Simulation summary

NbCoF<sub>6</sub> in No. 7 / r²SCAN+U / unit-cell volume: 229.0 Å³ / number of formula units Z: 2
PbZr<sub>4</sub>C<sub>2</sub>Se in No. 187 / HSE06 / volume of the unit cell (8 atoms): 138.7 Å³
ScLaSrO<sub>4</sub> in No. 107 / r2SCAN / unit cell volume: 204.3 Å³ / number of atoms in the cell: 14
IrRhTa<sub>2</sub>Ge<sub>2</sub> in No. 6 / r2SCAN / unit cell volume (Z = 4): 423.4 Å³ / volume per atom: 17.64 Å³
AuCs in No. 221 / AM05 / cell volume: 73.46 Å³ / number of formula units Z: 1
BiOCl in No. 130 / r²SCAN+rVV10 / unit-cell volume: 1247 Å³ / number of atoms in the cell: 60 / volume per atom: 20.78 Å³
RbTaSe2 in P-6m2 / PBEsol / unit-cell volume: 92.18 Å³ / number of atoms in the cell: 4
InCd<sub>2</sub>AgS<sub>4</sub> in No. 121 / WC / conventional cell volume (16 atoms): 394.0 Å³
SrAu2Zn2 in P4/nmm / PBEsol / cell volume V: 208.7 Å³ / number of formula units Z: 2 / volume per atom: 20.87 Å³
MoWVTa in No. 216 / r2SCAN / cell volume V (16 atoms): 249.3 Å³
SnSr<sub>3</sub>H<sub>2</sub> in No. 63 / r²SCANh / cell volume V (24 atoms): 650.4 Å³
SrBe(CO3)2 in C2 / r²SCAN+rVV10 / cell volume (20 atoms): 213.4 Å³
Mg6SiO8 in Fm-3m / LDA+U / unit-cell volume (60 atoms): 557.7 Å³
AlInCu<sub>2</sub>Te<sub>4</sub> in No. 121 / HSE06+D3 / unit cell volume: 441.0 Å³ / number of formula units Z: 2
Y2Ga3Ge in Pmm2 / r2SCAN / volume of the conventional unit cell: 123.3 Å³ / number of formula units Z: 1
Mg8Cd2SeS9 in P3m1 / r2SCAN / cell volume V (20 atoms): 470.8 Å³ / volume per atom: 23.54 Å³
SnPt<sub>2</sub>Sc in No. 123 / LDA / unit cell volume (Z = 1): 68.30 Å³ / volume per atom: 17.07 Å³
VKS<sub>2</sub>O<sub>8</sub> in No. 12 / SevenNet-l3i5 (machine-learned potential) / unit cell volume (Z = 2): 353.6 Å³
Bi<sub>3</sub>SbS<sub>2</sub>Te<sub>4</sub> in No. 8 / LDA / volume of the conventional unit cell (20 atoms): 584.9 Å³
AlCu<sub>2</sub>Ir in No. 139 / HSE06 / cell volume (8 atoms): 103.7 Å³
Ba<sub>10</sub>As<sub>5</sub>ClBr<sub>4</sub> in No. 166 / PBE / unit cell volume (hexagonal axes): 2408 Å³ / number of formula units Z: 3 / volume per atom: 40.14 Å³
Ga<sub>20</sub>Sc<sub>3</sub>Lu<sub>9</sub>O<sub>48</sub> in No. 155 / r2SCAN / conventional cell volume (hexagonal axes): 2669 Å³ / number of formula units Z: 3
rhombohedral TiBaO<sub>3</sub> / PBEsol / unit-cell volume (hexagonal axes, 15 atoms): 192.8 Å³
PbAu<sub>8</sub>O<sub>24</sub>Se<sub>7</sub> in No. 1 / optB86b-vdW / unit cell volume (40 atoms): 611.2 Å³ / volume per atom: 15.28 Å³